orthorhombic CrNaF₆ [#62] was studied in r2SCAN+U, where its isochoric specific heat at 298 K equals 0.853 J/(g K).
orthorhombic Y₂O₂Te [#70] was studied in r²SCAN, where its isochoric specific heat at 298 K equals 0.322 J/(g K).
Within r²SCAN, orthorhombic KInTe₂O₆ [#62] is found to have an isochoric specific heat at 298 K of 0.395 J/(g K).
GaSCl [Pmn21] was studied in r2SCAN+rVV10, where its isochoric specific heat at 298 K equals 0.488 J/(g K).
orthorhombic SnCaSr [#62] was studied in r²SCAN, where its isochoric specific heat at 298 K equals 0.295 J/(g K).
Within r2SCAN+U, ZnAlCrO4 [Imma] is found to have an isochoric specific heat at 298 K of 0.585 J/(g K).
Within r²SCAN, zinc-blende BePo [F-43m] is found to have an isochoric specific heat at 298 K of 0.196 J/(g K).
Within r²SCAN, monoclinic LaKP₄O₁₂ [#4] is found to have an isochoric specific heat at 298 K of 0.588 J/(g K).